Computed values

PuNaGe2Br8 (space group No. 2) was studied in r2SCAN+U, where its enthalpy of formation equals -1.22 eV/atom. Ti2SnN (space group P63/mmc) was studied in DFT-r2SCAN, where its enthalpy of formation equals -1.16 eV/atom. Within DFT-r2SCAN, Cu15Y4CaBa10O35 (space group No. 2) is found to have an enthalpy of formation of -2.01 eV/atom. NpEuBa2O6 (space group No. 14) was studied in DFT-r2SCAN, where its enthalpy of formation equals -3.29 eV/atom. HfCu4Zn (space group F-43m) was studied in DFT-PBEsol, where its enthalpy of formation equals -0.17 eV/atom. Bi4AuPd2 (space group No. 166) was studied in r2SCAN+rVV10, where its enthalpy of formation equals -0.18 eV/atom. Within DFT-r2SCAN, Pt2Ni4W3 (space group No. 12) is found to have an enthalpy of formation of -0.15 eV/atom. As measured, NiS (phase not stated) has a formation enthalpy of -20.4 kcal/mol (291 K, precipitated solid). NiS (space group No. 176) was studied in DFT-r2SCAN, where its enthalpy of formation equals -0.43 eV/atom. Within r2SCAN+U+rVV10, Ni3BiO6 (space group No. 5) is found to have an enthalpy of formation of -0.96 eV/atom. MgBeSn2As4 (space group I-4) was studied in DFT-PBEsol, where its enthalpy of formation equals -0.20 eV/atom. InTi4C2Se (space group No. 187) was studied in r2SCAN+SOC, where its enthalpy of formation equals -1.04 eV/atom. Within DFT-r2SCAN, Ba2Au3Ga4Sb (space group P-4m2) is found to have an enthalpy of formation of -0.61 eV/atom. Within PBE0, VCu3O4 (space group No. 121) is found to have an enthalpy of formation of -1.29 eV/atom. Within r2SCAN+rVV10, Sn2SrO3 (space group No. 14) is found to have an enthalpy of formation of -2.03 eV/atom. Ba7B30 (space group P4/mmm) was studied in DFT-r2SCAN, where its enthalpy of formation equals -0.44 eV/atom. AlAu3Hf (space group No. 221) was studied in DFT-r2SCAN, where its enthalpy of formation equals -0.47 eV/atom. TiIn2MgO6 (space group No. 146) was studied in DFT-r2SCAN, where its enthalpy of formation equals -2.49 eV/atom. Ca2O5I (space group No. 5) was studied in DFT-r2SCAN, where its enthalpy of formation equals -1.84 eV/atom. Within DFT-r2SCAN, Ti3Te (space group Pm-3n) is found to have an enthalpy of formation of -0.37 eV/atom. Within DFT-r2SCAN, RhCaSi2 (space group No. 63) is found to have an enthalpy of formation of -0.78 eV/atom. Within BEEF-vdW, LiCo2Si (space group No. 225) is found to have an enthalpy of formation of -0.41 eV/atom. Within r2SCAN+U, MoTa2Ba3O9 (space group No. 164) is found to have an enthalpy of formation of -3.15 eV/atom. Within r2SCAN+rVV10, C9H9Br3 (space group No. 2) is found to have an enthalpy of formation of -0.05 eV/atom. CdMg3S3Se (space group No. 8) was studied in PET-OMAD-S (machine-learned potential), where its enthalpy of formation equals -1.18 eV/atom. Within MACE-MPA-0 (machine-learned potential), ErTlTe2 (space group No. 166) (remark: not the ground state) is found to have an enthalpy of formation of -1.07 eV/atom. Tl2KCsSe4 (space group No. 97) (I422 ordered phase, 33% dissimilar pairs) was studied in r2SCAN+rVV10 (remark: doubtful: it includes the strain energy of another functional's geometry), where its enthalpy of formation equals -0.80 eV/atom. Within DFT (LDA), ScKO2 (space group No. 129) is found to have an enthalpy of formation of -3.03 eV/atom. AlPt2Sc3 (space group No. 71) was studied in MACE-MPA-0 (machine-learned potential), where its enthalpy of formation equals -1.03 eV/atom. Zr4Sc2C3 (space group C2/m) was studied in PET-MAD-S 1.6 (machine-learned potential), where its enthalpy of formation equals -0.68 eV/atom. Within r2SCAN+rVV10, HgCsSiTe3 (space group No. 12) is found to have an enthalpy of formation of -0.49 eV/atom. Within r2SCAN+rVV10, BiAgCsBr5 (space group No. 15) is found to have an enthalpy of formation of -1.02 eV/atom. AlPtRuTi (space group No. 99) was studied in DFT (LDA), where its enthalpy of formation equals -0.89 eV/atom.